Computed values

tetragonal MgNiRh2 (I-4m2, no. 119) / r²SCAN / unscreened free-carrier plasma energy ħω_p: 3.50 eV / smallest principal Drude plasma energy ħω_p: 2.90 eV / plasmonic figure of merit −ε′/ε″ at 633 nm: 0.23 / solar energy absorption of an opaque layer: 31 % / fraction of daylight transmitted by a 10-nm-thick film: 14 % / hyperbolic window width: 0.00 eV
monoclinic In3Sr2Zn (Cm, no. 8) / r²SCAN / unscreened free-carrier plasma energy ħω_p: 3.29 eV / smallest principal Drude plasma energy ħω_p: 2.89 eV / position of the lowest plasmon resonance: 10.89 eV / solar energy absorption of an opaque layer: 43 % / fraction of daylight transmitted by a 10-nm-thick film: 17 % / hyperbolic window width: 0.00 eV
La8IrPt2C (P2/m) / r²SCAN / unscreened free-carrier plasma energy ħω_p: 1.86 eV / smallest principal Drude plasma energy ħω_p: 1.52 eV / position of the lowest plasmon resonance: 11.01 eV / plasmonic figure of merit −ε′/ε″ at 633 nm: 0.05 / solar energy absorption of an opaque layer: 47 % / fraction of daylight transmitted by a 10-nm-thick film: 35 %
CaPd5In7 (Imm2) / r²SCAN / unscreened free-carrier plasma energy ħω_p: 3.83 eV / smallest principal Drude plasma energy ħω_p: 3.37 eV / position of the lowest plasmon resonance: 11.66 eV / plasmonic figure of merit −ε′/ε″ at 633 nm: 0.66 / solar energy absorption of an opaque layer: 34 % / fraction of daylight transmitted by a 10-nm-thick film: 31 %